DFT results

[PBEsol] TaWMo in Fmm2, orthorhombic: unit cell volume = 192.9 Å³, number of atoms in the cell = 12, volume per atom = 16.07 Å³
[MACE-MPA-0 (machine-learned potential)] MnZnCd2In3 in C2/m, monoclinic: conventional cell volume (Z = 2) = 323.0 Å³
[HSE06+D3] H4GeNCl3 in R3: cell volume (hexagonal axes) = 493.8 Å³, number of atoms in the cell = 27
[LDA] rock-salt potassium chloride: unit cell volume = 223.8 Å³, number of formula units Z = 4
[r2SCAN] Ni2PtSi2 in P4/mbm: volume of the unit cell = 120.8 Å³, number of formula units Z = 2
[OFR2] KAgSe in Cmcm, orthorhombic: unit cell volume (Z = 4) = 337.9 Å³
[r²SCAN+U] Ag2BiNi3O8 in P4_332, cubic: unit cell volume (56 atoms) = 675.4 Å³
[PBE] Nb2CN in R-3m, rhombohedral: unit cell volume (hexagonal axes) = 133.4 Å³, number of formula units Z = 3
[PBE+D3(BJ)] ReMoSe4 in P2_1/m, monoclinic: conventional cell volume (Z = 2) = 239.5 Å³, volume per atom = 19.96 Å³
[r²SCAN+D3(BJ)] ordered In0.75Ga0.25S in Pm, monoclinic: unit cell volume = 200.2 Å³, number of atoms in the cell = 8, volume per atom = 25.03 Å³
[r2SCAN] ZnIn7 in Fm-3m, cubic: cell volume (Z = 4) = 800.0 Å³
[PBE] GaAlSb2 in R3m: volume of the unit cell (hexagonal axes, 12 atoms) = 361.9 Å³
[PET-MAD-S 1.6 (machine-learned potential)] Cd5HgTe6 in P3m1, trigonal: unit cell volume = 423.5 Å³, number of formula units Z = 1
[rVV10+SOC] MgPdCuGa in F-43m, cubic: unit cell volume (16 atoms) = 242.2 Å³
[LDA] SnSiGe2 in P-4m2, tetragonal: volume of the conventional unit cell = 98.02 Å³, number of formula units Z = 1, volume per atom = 24.51 Å³
[r2SCAN] Na3Sc2TcO6 in C2/m, monoclinic: unit cell volume = 273.4 Å³, number of formula units Z = 2, volume per atom = 11.39 Å³
[r²SCAN+rVV10] V2BC in Amm2: unit-cell volume = 68.12 Å³, number of atoms in the cell = 8
[AM05+SOC] LiCaZrAu in F-43m: cell volume V (Z = 4) = 332.1 Å³
[SevenNet-0 (machine-learned potential)] Cs5RbBr6 in P-3m1, trigonal: volume of the unit cell (Z = 1) = 589.9 Å³
[r2SCAN] ThRhSi in P-6m2, hexagonal: unit-cell volume = 123.0 Å³, number of atoms in the cell = 6, volume per atom = 20.50 Å³
[PBE] CuSiNS in Pca21: cell volume V = 231.5 Å³, number of formula units Z = 4, volume per atom = 14.47 Å³
[PET-OMat-S (machine-learned potential)] V2Au in Fmmm, orthorhombic: unit cell volume (Z = 4) = 178.9 Å³, volume per atom = 14.91 Å³
[r²SCAN+SOC] TaIr2In in I4/mmm, tetragonal: cell volume V = 129.6 Å³, number of formula units Z = 2
[MACE-MPA-0 (machine-learned potential)] CaLa4Zn5 in P4/mmm, tetragonal: unit-cell volume = 264.0 Å³, number of atoms in the cell = 10
[r²SCAN+D4] TaAlSi in Cmcm, orthorhombic: unit cell volume = 182.0 Å³, number of atoms in the cell = 12, volume per atom = 15.17 Å³
[r2SCAN] LaFe4Co8 in I4/mmm, tetragonal: unit cell volume (Z = 2) = 334.6 Å³
[r²SCAN+U+rVV10] Cs7Fe2Cl11 in C2/m: cell volume = 1261 Å³, number of formula units Z = 2, volume per atom = 31.53 Å³
[r2SCAN] InGeRuO6 in P312, trigonal: unit cell volume = 99.45 Å³, number of atoms in the cell = 9, volume per atom = 11.05 Å³
[PBEsol] Na3Sc8Zr3S16 in R3m, rhombohedral: cell volume V (hexagonal axes, Z = 3) = 1753 Å³
[r2SCAN] Cr3TeBr7 in P3m1: unit cell volume = 312.6 Å³, number of formula units Z = 1, volume per atom = 28.42 Å³
[LDA] Na6SbBi in P-6m2, hexagonal: unit-cell volume (8 atoms) = 226.7 Å³
[r2SCAN] Dy2RhSi3 in P63/mmc: unit cell volume = 452.4 Å³, number of formula units Z = 4